formula & symmetry & system & theory & formation energy with Fermi level in mid gap [eV] \\
\hline
ordered In$_{0.5}$Ga$_{0.5}$N & #26 & Ga vacancy defect, in equilibrium with the host's decomposition products & r2SCAN with HSE06 band edges & 4.75 \\
CdZnGe2P4 & I-4 & Li on Cd's site, in the growth that favours it most & r2SCAN with HSE06 band edges & 0.28 \\